Zn<sub>2</sub>Au<sub>2</sub>LaLi [C2/m] by SevenNet-l3i5 (machine-learned potential) -> cell volume V 244.4 Å³, number of atoms in the cell 12
TlTeS [P1] by N12 -> unit cell volume (Z = 2) 189.6 Å³
MnLi<sub>6</sub>O<sub>4</sub> [Pnma] by r²SCAN+U -> unit cell volume (Z = 4) 406.1 Å³
α-gallium(III) oxide [R-3c] by MACE-MPA-0 (machine-learned potential) -> cell volume (hexagonal axes, 30 atoms) 298.8 Å³
Ca<sub>2</sub>Sr<sub>2</sub>As<sub>2</sub>O [Cmm2] by DFT-PBEsol -> unit cell volume (Z = 4) 687.4 Å³, volume per atom 24.55 Å³
scheelite-type strontium molybdate [I4<sub>1</sub>/a] by PBE+D3 -> unit cell volume (24 atoms) 353.3 Å³, volume per atom 14.72 Å³
Ir<sub>3</sub>Ti<sub>2</sub>Mg [P4/mmm] by DFT-r2SCAN -> volume of the conventional unit cell 89.88 Å³, number of atoms in the cell 6
GaAlPt<sub>5</sub> [P4/mmm] by r²SCAN+SOC -> unit cell volume 109.0 Å³, number of atoms in the cell 7
YTlLi<sub>2</sub>Br<sub>6</sub> [R3] by r²SCAN+rVV10 -> cell volume (hexagonal axes) 863.1 Å³, number of formula units Z 3
W<sub>2</sub>ZrTiC<sub>4</sub> [P2/m] by HISS -> unit cell volume 84.73 Å³, number of formula units Z 1, volume per atom 10.59 Å³
ordered PtSi<sub>0.25</sub>Ge<sub>0.75</sub> [Pm] by DFT-PBEsol -> unit cell volume (8 atoms) 126.9 Å³
SrHg3Ga [I4mm] by DFT-PBEsol -> unit-cell volume 247.4 Å³, number of atoms in the cell 10, volume per atom 24.74 Å³